Simulation summary

| Compound | Space group | Method | Theoretical density [g/cm3] | Decomposition energy (negative if stable) [meV atom⁻¹] | Cohesive energy per atom [eV atom⁻¹] | DOS at the Fermi level [per eV per atom] |
|---|---|---|---|---|---|---|
| orthorhombic Rh4Ge | Cmmm, #65 | r2SCAN | 10.76 | 193 | 5.22 | 1.18 |